First-principles data

HSE06+SOC gives positive charge carriers (holes) in ThAl₄C₄ (space group I4/m, #87) a thermoelectric power (TEP) at 900 K with doping of 1e+18 per cubic centimetre of -86 uV/K, a thermoelectric power (TEP) at 900 K with doping of 1e+19 per cubic centimetre of -15 uV/K, a thermoelectric power (TEP) at 900 K with doping of 1e+20 per cubic centimetre of 270 uV/K and a thermoelectric power (TEP) at 900 K with doping of 1e+21 per cubic centimetre of 156 uV/K.